orthorhombic Mo2C by LDA -> volume of the conventional unit cell 144.5 Å³, number of atoms in the cell 12, volume per atom 12.05 Å³
NiAu8 [I4/mmm] by WC -> volume of the unit cell 300.1 Å³, number of atoms in the cell 18, volume per atom 16.67 Å³
Pt8Zn4Si3Ge [Cm] by MACE-MPA-0 (machine-learned potential) -> cell volume 516.4 Å³, number of atoms in the cell 32
Zr2Cd4O [P-3m1] by r²SCAN -> volume of the conventional unit cell 133.5 Å³, number of formula units Z 1
LiLaSnP2 [P21/c] by r²SCAN -> cell volume V 514.8 Å³, number of formula units Z 4, volume per atom 25.74 Å³
Lu3AlO [Pm-3m] by GGA-PBEsol -> cell volume (5 atoms) 94.27 Å³, volume per atom 18.85 Å³
rutile-type ZrO2 [P42/mnm] by GGA-PBEsol -> unit cell volume 76.29 Å³, number of formula units Z 2
HfZrSn2O8 [Pmmm] by optB88-vdW -> cell volume 152.5 Å³, number of atoms in the cell 12, volume per atom 12.70 Å³
SnGe4SiN8 [R3m] by GGA-PBE -> volume of the unit cell (hexagonal axes) 453.0 Å³, number of atoms in the cell 42
GaGeBr5 [Cc] by r2SCAN+rVV10 -> cell volume V 926.2 Å³, number of formula units Z 4, volume per atom 33.08 Å³
YRu [P63/mmc] by WC -> unit cell volume (Z = 2) 89.52 Å³
Zr3TiC4 [C2/m] by r²SCAN -> unit-cell volume 198.1 Å³, number of formula units Z 2, volume per atom 12.38 Å³
NaLaZr2O6 [Cmmm] by revPBE -> cell volume 283.2 Å³, number of formula units Z 2
C4H12BrN [P4/nmm] by r2SCAN+rVV10 -> unit cell volume (36 atoms) 306.7 Å³
Ca2Al2In [Immm] by GGA-PBEsol -> unit cell volume 252.6 Å³, number of formula units Z 2
PbO [Fm-3m] by GGA-PBEsol -> unit cell volume 138.9 Å³, number of atoms in the cell 8
Hf2Nb3N4 [P-3m1] by r²SCAN -> volume of the conventional unit cell 109.2 Å³, number of formula units Z 1, volume per atom 12.13 Å³
SnAlSe [P4/nmm] by r²SCAN (remark: doubtful: it relaxed to a cell whose proportions differ from the given one's by over 8%) -> cell volume 146.9 Å³, number of formula units Z 2
Co8P8Te5Se3 [P1] by HSE -> unit cell volume 381.9 Å³, number of atoms in the cell 24
Pt4CuSb3 [Cmcm] by r2SCAN+rVV10 -> cell volume 613.1 Å³, number of atoms in the cell 32
1T-SnSe2 [P-3m1] by HSE06+D3 -> cell volume V 79.98 Å³, number of formula units Z 1
okayamalite (Ca2B2SiO7) by HSE -> cell volume V 242.6 Å³, number of atoms in the cell 24
alpha-Ta3P by r²SCAN -> volume of the conventional unit cell (Z = 8) 519.4 Å³
cubic NaClO3 by r²SCAN -> cell volume V 278.0 Å³, number of atoms in the cell 20, volume per atom 13.90 Å³